First-principles data

r²SCAN and r²SCAN+rVV10 run on monoclinic La₄N₂Se₃ (C2/m) finished: static k value = 21.5
PBEsol run on orthorhombic LaAuOS (Cmme) (remark: doubtful) finished: static k value = 20.8
r²SCAN+U and HSE06 run on monoclinic Nd₂NiMnO₆ (P2₁/c) finished: static k value = 17.9
r²SCAN run on monoclinic HgMoO₄ (C2/c) finished: static k value = 11.6
r²SCAN run on monoclinic K₂Al₂O₃F₂ (C2/m) finished: static k value = 7.7
r²SCAN run on tetragonal CaZnF₄ (I4₁/amd) finished: static k value = 7.5
r²SCAN and PBEsol+U run on cubic Cr₄SiSe₈ (F4̄3m) finished: static k value = 15.3
r²SCAN run on monoclinic MgSbSe₂I (C2/m), +0.8% uniaxial strain along [100] finished: static k value = 22.4